Crystal	Space group	Case	Method	Cubic-to-harmonic force ratio in percent at classical thermal displacements	Four-phonon percentage of the total scattering rate of heat-carrying phonons	Percent of lattice heat conduction due to interband phonon tunneling
monoclinic Al2S3	#9	at 600 K	DFT (r2SCAN)	23	16	4